Compound & Symmetry & System & Theory & Remark & Result \\
\hline
pyrite-type ruthenium disulfide & - & sulfur vacancy & HSE06 & - & (2+/+) double donor level above the valence band 0.46 eV; (2+/+) double donor level below the conduction band 1.27 eV; (+/0) donor level above the valence band 0.64 eV; (+/0) donor level below the conduction band 1.10 eV \\
HfZrO4 & Pc & La on Zr's site next to Sr on Hf's site, an ordered alloy & PBE0 & - & (0/−) acceptor level above the valence band 1.16 eV; (−/3−) transition level above the valence band 1.82 eV \\
La₂CuGaSe₅ & Cmc2₁, #36 & selenium vacancy, 4a position with (x, y, z) = (0, 0.31, 0.34) & r2SCAN+rVV10 with HSE06 band edges & - & (2+/0) transition level above the valence band 0.78 eV; (2+/0) transition level below the conduction band 0.62 eV \\
RbKS & Pnma, #62 & rubidium interstitial & HSE06 & - & (+/0) donor level above the valence band 3.33 eV; (+/0) donor level below the conduction band 0.07 eV \\
monoclinic ZrO2 & P21/c & Ga on Zr's site & PBE0 & - & (0/−) acceptor level above the valence band 1.17 eV \\
Zn₂GeSiN₄ & I-4, #82 & phosphorus replacing silicon & DD-RSH-CAM & - & (+/0) donor level above the valence band 4.55 eV; (+/0) donor level below the conduction band 0.04 eV \\
LiNb₃O₈ (lithium triniobate) & Cmcm, #63 & chlorine replacing oxygen, Wyck. 4c, x/a = 0, y/b = 0.92, z/c = 0.25 & HSE06 & further charges may be stable & (+/0) donor level above the valence band 4.08 eV; (+/0) donor level below the conduction band 0.07 eV \\
Ba2Y2O5 & C2/m & O vacancy, site 2a at 0 0 0 & r2SCAN with HSE06 band edges & further charges may be stable & (2+/+) double donor level above the valence band 2.77 eV; (2+/+) double donor level below the conduction band 1.58 eV; (+/0) donor level above the valence band 3.78 eV; (+/0) donor level below the conduction band 0.57 eV \\
RbPt₂S₃ & R-3m, #166 & fluorine replacing sulfur & r2SCAN with HSE06 band edges & - & (+/0) donor level above the valence band 1.05 eV; (+/0) donor level below the conduction band 1.12 eV; (0/−) acceptor level above the valence band 1.67 eV; (0/−) acceptor level below the conduction band 0.50 eV \\
HfS₃ (hafnium trisulfide) & Cmcm, #63 & sulfur vacancy, Wyckoff position 8g (0.2, 0.91, 0.25) & DD-RSH-CAM & - & (0/2−) transition level above the valence band 2.02 eV; (0/2−) transition level below the conduction band 0.08 eV \\
Cd₃ZnTe₄ & I-42m, #121 & interstitial hydrogen & r2SCAN+rVV10 with HSE06 band edges & - & (+/−) transition level above the valence band 1.01 eV; (+/−) transition level below the conduction band 0.70 eV \\
La₂SiO₅ (lanthanum oxyorthosilicate) & C2/c, #15 & oxygen vacancy, 4e site (0, 0.25, 0.25) & r2SCAN with HSE06 band edges & further charges may be stable & (2+/+) double donor level above the valence band 3.60 eV; (2+/+) double donor level below the conduction band 1.97 eV; (+/0) donor level above the valence band 3.63 eV; (+/0) donor level below the conduction band 1.94 eV \\
RbH₂PO₃ (rubidium dihydrogen phosphite) & P2₁/c, #14 & terbium replacing rubidium, 4e site (0.05, 0.02, 0.23) & HSE06 & further charges may be stable; 4f levels left out & (2+/0) transition level above the valence band 5.02 eV; (2+/0) transition level below the conduction band 3.08 eV \\
In2TiO5 & Pnma & Ni on In's site, site 4c at 0.17 0.25 0.74 & HSE06 & - & (+/0) donor level above the valence band 0.76 eV; (+/0) donor level below the conduction band 2.93 eV; (0/−) acceptor level above the valence band 1.15 eV; (0/−) acceptor level below the conduction band 2.54 eV \\
stannite Ag2CdGeSe4 & I-42m & Cd on Ag's site & HSE06 & further charges may be stable & (+/0) donor level above the valence band 0.86 eV; (+/0) donor level below the conduction band 0.01 eV \\
monoclinic hafnia & P2₁/c, #14 & yttrium replacing hafnium paired with yttrium replacing hafnium & PBE0 & the host may rearrange around Y_Hf–Y_Hf(+1) & (+/0) donor level above the valence band 0.72 eV \\
GeSe2 & Fdd2 & Se vacancy & DD-RSH-CAM & From another starting structure this defect rearranged the whole cell, so a lower form exists, its energies are upper limits, and its levels may be wrong & (−/2−) double acceptor level above the valence band 2.33 eV; (−/2−) double acceptor level below the conduction band 0.69 eV \\
Sc₁₁Nb₃O₂₄ & P1, #1 & iron replacing scandium, 1a position with (x, y, z) = (0.53, 0.28, 0.18) & r2SCAN with HSE06 band edges & further charges may be stable & (0/−) acceptor level above the valence band 3.53 eV; (0/−) acceptor level below the conduction band 1.27 eV; (−/2−) double acceptor level above the valence band 4.20 eV; (−/2−) double acceptor level below the conduction band 0.60 eV \\
Mg₆ZrO₈ & Fm-3m, #225 & nitrogen replacing oxygen, Wyck. 8c, x/a = 0.25, y/b = 0.25, z/c = 0.25 & r2SCAN with HSE06 band edges & The perfect crystal gains by a distortion that a defect or a carrier set off in another calculation, so it is probably unstable at 0 K, and these numbers are for the undistorted form & (+/0) donor level above the valence band 1.04 eV; (+/0) donor level below the conduction band 5.18 eV; (0/−) acceptor level above the valence band 2.22 eV; (0/−) acceptor level below the conduction band 3.99 eV \\
diamond cubic Si & Fd-3m & N on Si's site next to interstitial Ni & HSE06 & the host may rearrange around N_Si–Ni_i(0) & (+/0) donor level above the valence band 0.35 eV; (+/0) donor level below the conduction band 0.79 eV \\
inverse spinel MgGa2O4 & Imma & interstitial H & r2SCAN with HSE06 band edges & - & (+/−) transition level above the valence band 4.15 eV; (+/−) transition level below the conduction band 0.40 eV \\
NaYRuH₆ & F-43m, #216 & ruthenium on the yttrium site & HSE06 & - & (2+/+) double donor level above the valence band 0.91 eV; (2+/+) double donor level below the conduction band 3.03 eV; (+/0) donor level above the valence band 1.38 eV; (+/0) donor level below the conduction band 2.57 eV; (0/−) acceptor level above the valence band 2.18 eV; (0/−) acceptor level below the conduction band 1.77 eV \\
ZnBeGe₂N₄ & I-4, #82 & zinc vacancy & HSE06 & - & (0/−) acceptor level above the valence band 1.15 eV; (0/−) acceptor level below the conduction band 2.68 eV; (−/2−) double acceptor level above the valence band 1.62 eV; (−/2−) double acceptor level below the conduction band 2.20 eV \\
BaNb₂O₆ (barium metaniobate) & Pbam, #55 & cobalt replacing niobium & r2SCAN with HSE06 band edges & - & (2+/+) double donor level above the valence band 0.58 eV; (2+/+) double donor level below the conduction band 3.49 eV; (+/0) donor level above the valence band 1.15 eV; (+/0) donor level below the conduction band 2.93 eV; (0/−) acceptor level above the valence band 1.31 eV; (0/−) acceptor level below the conduction band 2.77 eV \\